Calculated properties

Formula; Space group; System; Method; Remark; Result
copper niobium oxide (CuNb3O8); P-1; -; DFT (PBEsol); -; "density ρ 4.76 g/cm³; decomposition energy (negative if stable) 20 meV per atom"
Yb2O2(CN2); P-3m1; 300 K; r2SCAN meta-GGA; -; "κL along a 10 W/m·K; lattice thermal conductivity along the b axis 10 W/m·K; c-axis lattice thermal conductivity 4.8 W/m·K"
potassium metatitanate; Imm2; -; optB88-vdW; -; calculated min. direct gap 3.310 eV
Cmcm BaPd(010) on C2/m Sr2Ru3O10(110); -; -; r²SCAN+rVV10; -; "work of separation 2.55 J/m²; minimum distance across the interface d_min 2.12 angstrom; interfacial contact potential -3.46 eV"
yttrium scandium nitride (YScN2); Pmmn; (001)-plane biaxial strain: +0.75%; DFT (PBEsol); -; "elastic strain energy 1.695 meV per atom; mean in-plane stress σ∥ (positive = tensile) 3.068 GPa"
indium aluminum chromium oxide (In2AlCrO6); R3; -; r²SCAN+U; -; "minimum aluminum–oxygen bond distance d_min 1.89 angstrom; minimum chromium–oxygen bond distance d_min 1.98 angstrom; minimum indium–oxygen bond distance d_min 2.10 angstrom"
GaAlB2N4; Pm; -; DFT (PBEsol); -; "wavenumber of the lowest-lying optical phonon at the Brillouin zone centre (negative if imaginary) 200.4 1/cm; ε∞ (isotropic average) 5.157; long-wavelength refractive index n∞ averaged over polarisation directions 2.271"
LaOSe; Cmce; -; r2SCAN meta-GGA; -; "largest phonon frequency in the Brillouin zone 488 1/cm; ωLO,max at Γ 487 1/cm; average phonon wavenumber 200 1/cm; Debye temperature θD from the average phonon frequency 383 K; width of the largest phonon bandgap 41 1/cm; zero-point energy 37.1 meV per atom"
intermetallic Pd6Pt5Sn; Cmmm; -; r2SCAN meta-GGA; -; "palladium 4d density of states at the Fermi energy per eV per palladium atom 0.96; platinum 5d density of states at the Fermi energy per eV per platinum atom 1.15; tin 5s density of states at the Fermi energy per eV per tin atom 0.10; tin 5p density of states at the Fermi energy per eV per tin atom 0.15"
NaSrAs; P-62m; -; HSE06+SOC; -; σ/τ at zero doping and T = 900 K 0.00026 ×10¹⁸ per Ω m s
intermetallic Nb6MoRu3; P2_1/m; -; r2SCAN meta-GGA; -; "niobium 4d density of states at the Fermi energy per eV per niobium atom 0.34; molybdenum 4d density of states at the Fermi energy per eV per molybdenum atom 0.31; ruthenium 4d density of states at the Fermi energy per eV per ruthenium atom 0.35"
yttrium telluride (Y7Te); Cmcm; -; r2SCAN meta-GGA; -; "yttrium 4d density of states at the Fermi energy per eV per yttrium atom 0.72; tellurium 5s density of states at the Fermi energy per eV per tellurium atom 0.009; tellurium 5p density of states at the Fermi energy per eV per tellurium atom 0.049"
barium antimonide (BaSb3); C2/m; conduction-band electrons; r²SCAN+SOC; The undoped crystal's own electrons and holes change the coefficient by 10 μV/K or more up to 10²⁰ per cm³ at 300 K, up to 10²¹ at 600 K and up to 10²¹ at 900 K, and the second set's often at heavier doping and lower temperature too. Those values, of which some even have their sign reversed, hang on the overlap, and on giving electrons and holes the same relaxation time. r2SCAN can close a real gap. HSE06 gives these bands no gap; "thermoelectric power (TEP) at 600 K with doping of 1e+18 per cubic centimetre -3 μV/K; thermoelectric power (TEP) at 600 K with doping of 1e+19 per cubic centimetre -3 μV/K; thermoelectric power (TEP) at 600 K with doping of 1e+20 per cubic centimetre -7 μV/K; thermoelectric power (TEP) at 600 K with doping of 1e+21 per cubic centimetre -44 μV/K"
cobalt tin sulfide (CoSnS); Pmn2_1; -; r2SCAN meta-GGA; -; N(EF) with SOC 0.41 per eV per atom
vanadium palladium silicide (VPdSi); Pnma; double counting: fixed, bands: r2scan, kelvin: 600; r²SCAN+DMFT at 600 K with a fixed double counting; -; DMFT magnetic-ion character of the band-edge states (lesser of the two edge values, 0 if there is no gap or a broad band defines it) 0.00 %
La on amorphous SiO2; -; -; r²SCAN with HSE06 band edges; "a learned potential made the glass; doubtful"; p-type Schottky barrier 6.01 eV